crystal; space group; case; functional; remark; result
BaZr0.75Sn0.25O3/YLuO3 on BaZr0.75Sn0.25O3(001); -; -; a dielectric-dependent hybrid + spin-orbit coupling; this method failed a lab check: barrier for electrons; electron barrier from the first layer into the second 1.278 eV
Ba3Hf2ZrO9; P-3m1, #164; -; HSE; -; "lattice constant a 5.912 Å; lattice constant c 7.241 Å; density 7.607 g/cm³; mean distance to the nearest neighbour 2.262 Å"
Lu2SiO5; P21/c; interstitial H; r²SCAN with HSE06 band edges; -; "transition level above valence band (+1/-1) 4.07 eV; transition level below conduction band (+1/-1) 2.28 eV"
Sr2GaNbO6; I4/m, #87; point defect Si_Ga; HSE; further charges may be stable; "transition level above valence band (+1/0) 4.33 eV; transition level below conduction band (+1/0) 0.63 eV"